Computed values

Compound	Symmetry	Method	Result
LaAgTa2O7	I-4m2	r²SCAN	nearest neighbours (Ta–O) 1.79 Å; nearest neighbours (Ag–O) 2.35 Å; nearest neighbours (La–O) 2.67 Å
La2Rh4AgSn3	P-4m2	r²SCAN	nearest neighbours (Rh–Sn) 2.60 Å; nearest neighbours (Rh–Ag) 2.71 Å; nearest neighbours (La–Rh) 3.29 Å
Ti2CuZn3	Fmmm	r²SCAN	nearest neighbours (Cu–Zn) 2.42 Å; nearest neighbours (Ti–Ti) 2.78 Å; nearest neighbours (Ti–Zn) 2.80 Å
InSnBi	F-43m	r2SCAN+rVV10	nearest neighbours (In–Sn) 3.18 Å; nearest neighbours (Sn–Bi) 3.18 Å
V12IrGe3	Pmmm	r²SCAN	nearest neighbours (V–V) 2.26 Å; nearest neighbours (V–Ge) 2.62 Å; nearest neighbours (V–Ir) 2.62 Å
Ba4CuIr2O9	P1	r2SCAN+U	nearest neighbours (Ir–O) 1.94 Å; nearest neighbours (Cu–O) 2.00 Å; nearest neighbours (Ba–O) 2.53 Å
Ca2NiN2	C2/m	r²SCAN	nearest neighbours (Ni–N) 1.84 Å; nearest neighbours (Ca–N) 2.31 Å
Mg5Pd6Al	Immm	r²SCAN	nearest neighbours (Pd–Al) 2.63 Å; nearest neighbours (Mg–Pd) 2.69 Å
CsRbK2I4	P2/m	r2SCAN+rVV10	nearest neighbours (K–I) 3.50 Å; nearest neighbours (Rb–I) 3.69 Å; nearest neighbours (Cs–I) 3.76 Å
Ba3SrYb2Re2O12	Cm	r²SCAN	nearest neighbours (Re–O) 1.94 Å; nearest neighbours (Yb–O) 2.20 Å; nearest neighbours (Sr–O) 2.73 Å; nearest neighbours (Ba–O) 2.77 Å
Ca2NiSi2	C2/m	r²SCAN	nearest neighbours (Ni–Si) 2.31 Å; nearest neighbours (Ca–Si) 2.93 Å
SnGe2Se6	C2/c	r2SCAN+rVV10	nearest neighbours (Ge–Se) 2.35 Å; nearest neighbours (Sn–Se) 2.54 Å
La2TaIr4Ge3	P-4m2	r²SCAN	nearest neighbours (Ir–Ge) 2.51 Å; nearest neighbours (Ta–Ir) 2.57 Å; nearest neighbours (La–Ge) 3.24 Å
KCuInCl6	C2	r2SCAN+U+rVV10	nearest neighbours (Cu–Cl) 2.30 Å; nearest neighbours (In–Cl) 2.45 Å; nearest neighbours (K–Cl) 3.07 Å
CaLa2Zn4Si4	Immm	r²SCAN	nearest neighbours (Si–Si) 2.35 Å; nearest neighbours (Zn–Si) 2.38 Å; nearest neighbours (Ca–Zn) 3.14 Å; nearest neighbours (La–Si) 3.22 Å
YbAl2Ge2	P-3m1	r²SCAN	nearest neighbours (Al–Ge) 2.53 Å; nearest neighbours (Yb–Ge) 2.98 Å